We ran DFT (LDA) on iron monosilicide (Pm-3m) and found that its volume of the conventional unit cell is 20.07 Å³, its number of atoms in the cell is 2 and its volume per atom is 10.04 Å³.
We ran DFT-PBEsol on GaScO3 (R3c) and found that its volume of the conventional unit cell (hexagonal axes, Z = 6) is 317.6 Å³.